Simulation summary

Q: What does r2SCAN+rVV10 give for CsAgSe (Cmcm)?
A: The V_zz at the Se nucleus is -17.9 ×10²¹ V/m² and the η_Q(Se) is 0.92.

Q: What does r2SCAN give for ZrTaPd4 (Cmmm)?
A: The V_zz at the Zr nucleus is 2.20 ×10²¹ V/m², the η_Q(Zr) is 0.37, the absolute value of the nuclear quadrupole coupling constant of zirconium is 9.35 MHz, the Zr NQR frequency ν_NQR (highest line) is 2.73 MHz, the V_zz at the Ta nucleus is 2.07 ×10²¹ V/m² and the η_Q(Ta) is 0.80.

Q: What does r2SCAN give for Ag3 Mg1 (I4/mmm)?
A: The V_zz at the Mg nucleus is 0.09 ×10²¹ V/m², the η_Q(Mg) is 0.00, the absolute value of the nuclear quadrupole coupling constant of magnesium is 0.412 MHz and the Mg NQR frequency ν_NQR (highest line) is 0.124 MHz.

Task: estimate the r2SCAN result for Ni2 Pt1 V1 (I4/mmm).
Answer: V_zz at the V nucleus 1.44 ×10²¹ V/m², η_Q(V) 0.03, absolute value of the nuclear quadrupole coupling constant of vanadium 1.81 MHz, V NQR frequency ν_NQR (highest line) 0.389 MHz and V_zz at the Ni nucleus -0.06 ×10²¹ V/m²

Q: What does r2SCAN+rVV10 give for Ag1 Ba2 Br1 O2 (R-3m)?
A: The V_zz at the Ag nucleus is -24.6 ×10²¹ V/m², the η_Q(Ag) is 0.00, the V_zz at the Ba nucleus is 15.4 ×10²¹ V/m², the η_Q(Ba) is 0.00, the absolute value of the nuclear quadrupole coupling constant of barium is 87.6 MHz and the Ba NQR frequency ν_NQR (highest line) is 43.8 MHz.

Task: estimate the r2SCAN+U+rVV10 result for Cl8 Tl1 V2 (C2/m).
Answer: V_zz at the Tl nucleus -8.79 ×10²¹ V/m², η_Q(Tl) 0.43, V_zz at the V nucleus 2.52 ×10²¹ V/m², η_Q(V) 0.06, absolute value of the nuclear quadrupole coupling constant of vanadium 3.17 MHz and V NQR frequency ν_NQR (highest line) 0.680 MHz

Q: What does r2SCAN give for HfSb (P63/mmc)?
A: The V_zz at the Hf nucleus is -27.2 ×10²¹ V/m², the η_Q(Hf) is 0.00, the absolute value of the nuclear quadrupole coupling constant of hafnium is 2217 MHz, the Hf NQR frequency ν_NQR (highest line) is 475 MHz, the V_zz at the Sb nucleus is 1.95 ×10²¹ V/m² and the η_Q(Sb) is 0.00.

Task: estimate the r2SCAN result for BaNd2ZnO5 (I4/mcm).
Answer: V_zz at the Ba nucleus -7.22 ×10²¹ V/m², η_Q(Ba) 0.00, absolute value of the nuclear quadrupole coupling constant of barium 41.2 MHz, Ba NQR frequency ν_NQR (highest line) 20.6 MHz, V_zz at the Zn nucleus -6.19 ×10²¹ V/m² and η_Q(Zn) 0.00

Task: estimate the r2SCAN result for Rh2SbTe3 (Pm).
Answer: V_zz at the Sb nucleus 28.7 ×10²¹ V/m², η_Q(Sb) 0.15, absolute value of the nuclear quadrupole coupling constant of antimony 377 MHz and Sb NQR frequency ν_NQR (highest line) 113 MHz

Q: What does r2SCAN+rVV10 give for Ra4 S6 U1 (R-3c)?
A: The V_zz at the S nucleus is 1.16 ×10²¹ V/m², the η_Q(S) is 0.68, the absolute value of the nuclear quadrupole coupling constant of sulfur is 1.95 MHz and the S NQR frequency ν_NQR (highest line) is 1.05 MHz.

Task: estimate the r2SCAN result for Ce1 La1 O2 Os2 P2 (P4mm).
Answer: V_zz at the La nucleus 0.93 ×10²¹ V/m², absolute value of the nuclear quadrupole coupling constant of lanthanum 4.63 MHz, La NQR frequency ν_NQR (highest line) 0.967 MHz and V_zz at the O nucleus -0.85 ×10²¹ V/m²

Q: What does r2SCAN+rVV10 give for Ba2 Bi1 Ga1 O1 (P21/m)?
A: The V_zz at the Ga nucleus is -10.7 ×10²¹ V/m², the η_Q(Ga) is 0.23, the absolute value of the nuclear quadrupole coupling constant of gallium is 44.4 MHz, the Ga NQR frequency ν_NQR (highest line) is 22.4 MHz, the V_zz at the Bi nucleus is -40.1 ×10²¹ V/m² and the η_Q(Bi) is 0.26.

Q: What does r2SCAN+rVV10 give for Tl2Cu2USe4 (C2/m)?
A: The V_zz at the Tl nucleus is -2.57 ×10²¹ V/m², the η_Q(Tl) is 0.06, the V_zz at the Cu nucleus is 1.16 ×10²¹ V/m², the η_Q(Cu) is 0.72, the absolute value of the nuclear quadrupole coupling constant of copper is 6.17 MHz and the Cu NQR frequency ν_NQR (highest line) is 3.34 MHz.

Task: estimate the r2SCAN result for thallium hexafluoroarsenate (TlAsF6) (R-3).
Answer: V_zz at the Tl nucleus 0.62 ×10²¹ V/m², η_Q(Tl) 0.00, V_zz at the As nucleus -0.37 ×10²¹ V/m², η_Q(As) 0.00, absolute value of the nuclear quadrupole coupling constant of arsenic 2.81 MHz and As NQR frequency ν_NQR (highest line) 1.40 MHz

Task: estimate the r2SCAN result for Cu2 S1 Se1 Te1 Zr1 (C2/m).
Answer: V_zz at the Zr nucleus -3.86 ×10²¹ V/m², η_Q(Zr) 0.72, absolute value of the nuclear quadrupole coupling constant of zirconium 16.4 MHz, Zr NQR frequency ν_NQR (highest line) 4.55 MHz, V_zz at the Te nucleus -17.0 ×10²¹ V/m² and η_Q(Te) 0.87

Task: estimate the r2SCAN result for PdPt2P (Cmcm).
Answer: V_zz at the P nucleus 2.24 ×10²¹ V/m² and η_Q(P) 0.37

Task: estimate the r2SCAN result for lutetium metaphosphate (LuP3O9) (Cc).
Answer: V_zz at the Lu nucleus -6.73 ×10²¹ V/m², η_Q(Lu) 0.52, absolute value of the nuclear quadrupole coupling constant of lutetium 568 MHz and Lu NQR frequency ν_NQR (highest line) 118 MHz

Task: estimate the r2SCAN+rVV10 result for AuSbTe (P3m1).
Answer: V_zz at the Sb nucleus 2.11 ×10²¹ V/m², η_Q(Sb) 0.00, absolute value of the nuclear quadrupole coupling constant of antimony 27.7 MHz, Sb NQR frequency ν_NQR (highest line) 8.31 MHz, V_zz at the Te nucleus 8.07 ×10²¹ V/m² and η_Q(Te) 0.00

Q: What does r2SCAN give for Ru6 Ti5 W1 (Immm)?
A: The V_zz at the W nucleus is 1.80 ×10²¹ V/m² and the η_Q(W) is 0.91.

Task: estimate the r2SCAN result for Ba1 N3 Zr2 (Immm).
Answer: V_zz at the Ba nucleus 12.5 ×10²¹ V/m², η_Q(Ba) 0.39, absolute value of the nuclear quadrupole coupling constant of barium 71.4 MHz, Ba NQR frequency ν_NQR (highest line) 36.6 MHz, V_zz at the Zr nucleus 2.39 ×10²¹ V/m² and η_Q(Zr) 0.78

Q: What does r2SCAN give for RhPt5B3 (C2/m)?
A: The V_zz at the Rh nucleus is 1.63 ×10²¹ V/m².

Q: What does r2SCAN give for LiBi3O4I2 (Amm2)?
A: The V_zz at the Li nucleus is 0.28 ×10²¹ V/m², the η_Q(Li) is 0.02, the absolute value of the nuclear quadrupole coupling constant of lithium is 0.269 MHz, the Li NQR frequency ν_NQR (highest line) is 0.134 MHz, the V_zz at the O nucleus is -5.67 ×10²¹ V/m² and the η_Q(O) is 0.26.

Task: estimate the r2SCAN result for Cd3 Tb1 (P63/mmc).
Answer: V_zz at the Cd nucleus -6.14 ×10²¹ V/m² and η_Q(Cd) 0.96

Task: estimate the r2SCAN+U result for Mn1 O5 V2 (Cmcm).
Answer: V_zz at the Mn nucleus -0.52 ×10²¹ V/m², η_Q(Mn) 0.65, absolute value of the nuclear quadrupole coupling constant of manganese 4.16 MHz, Mn NQR frequency ν_NQR (highest line) 1.17 MHz, V_zz at the V nucleus 4.38 ×10²¹ V/m² and η_Q(V) 0.70

Q: What does r2SCAN+rVV10 give for As2 Hg1 Na2 Rb2 (R-3m)?
A: The V_zz at the Rb nucleus is 0.98 ×10²¹ V/m², the η_Q(Rb) is 0.00, the absolute value of the nuclear quadrupole coupling constant of rubidium is 3.16 MHz, the Rb NQR frequency ν_NQR (highest line) is 1.58 MHz, the V_zz at the Na nucleus is 1.42 ×10²¹ V/m² and the η_Q(Na) is 0.00.

Q: What does r2SCAN give for Fe1 K1 S3 U1 (Cmcm)?
A: The V_zz at the K nucleus is -0.66 ×10²¹ V/m², the η_Q(K) is 0.28, the absolute value of the nuclear quadrupole coupling constant of potassium is 0.960 MHz, the K NQR frequency ν_NQR (highest line) is 0.486 MHz, the V_zz at the Fe nucleus is -1.82 ×10²¹ V/m² and the η_Q(Fe) is 0.96.

Q: What does r2SCAN+rVV10 give for NaTlSe (Pnma)?
A: The V_zz at the Na nucleus is -0.58 ×10²¹ V/m², the η_Q(Na) is 0.53, the absolute value of the nuclear quadrupole coupling constant of sodium is 1.46 MHz, the Na NQR frequency ν_NQR (highest line) is 0.763 MHz, the V_zz at the Tl nucleus is -5.41 ×10²¹ V/m² and the η_Q(Tl) is 0.31.

Task: estimate the r2SCAN result for B3 Mn1 Nb1 (Cmcm).
Answer: V_zz at the Nb nucleus 4.29 ×10²¹ V/m², η_Q(Nb) 0.60, absolute value of the nuclear quadrupole coupling constant of niobium 33.2 MHz, Nb NQR frequency ν_NQR (highest line) 5.37 MHz, V_zz at the Mn nucleus -3.34 ×10²¹ V/m² and η_Q(Mn) 0.29

Q: What does r2SCAN give for P4 Ru6 Y1 (P-6m2)?
A: The V_zz at the Y nucleus is -3.20 ×10²¹ V/m² and the η_Q(Y) is 0.00.

Q: What does r2SCAN+rVV10 give for Au1 Br2 Cl4 Cs2 Cu1 (I4/mmm)?
A: The V_zz at the Cs nucleus is 1.88 ×10²¹ V/m², the η_Q(Cs) is 0.00, the absolute value of the nuclear quadrupole coupling constant of cesium is 0.156 MHz, the Cs NQR frequency ν_NQR (highest line) is 0.033 MHz, the V_zz at the Cu nucleus is -5.16 ×10²¹ V/m² and the η_Q(Cu) is 0.00.

Q: What does r2SCAN give for Cu2 In1 Ir1 (P4/mmm)?
A: The V_zz at the Cu nucleus is 5.22 ×10²¹ V/m², the η_Q(Cu) is 0.59, the absolute value of the nuclear quadrupole coupling constant of copper is 27.8 MHz, the Cu NQR frequency ν_NQR (highest line) is 14.7 MHz, the V_zz at the In nucleus is 12.6 ×10²¹ V/m² and the η_Q(In) is 0.00.

Q: What does r2SCAN+U give for F6 Li1 Pu1 V1 (P-31c)?
A: The V_zz at the Li nucleus is -0.044 ×10²¹ V/m², the η_Q(Li) is 0.24, the absolute value of the nuclear quadrupole coupling constant of lithium is 0.043 MHz, the Li NQR frequency ν_NQR (highest line) is 0.022 MHz, the V_zz at the V nucleus is 0.24 ×10²¹ V/m² and the η_Q(V) is 0.11.